Simulation summary

r2SCAN meta-GGA gives a (11-20) slab of Mg3IrO6 (#148) (half a plane of Mg termination above O, from the bulk band edges) a CBM depth below vacuum of 5.15 eV.
vdW-DF3-opt1 predicts that a (100) slab of Hg4ZnSe2Te3 (#44) (8.9-Å-thick slab) has a CBM depth below vacuum of 4.69 eV.
SCAN+rVV10 gives a (010) slab of YCuO3 (#57) (18.2-Å-thick slab) a CBM depth below vacuum of 4.92 eV.
DFT-LDA predicts that an ultrathin sheet of RhClI2 (#12) (2 ML) has a CBM depth below vacuum of 4.63 eV.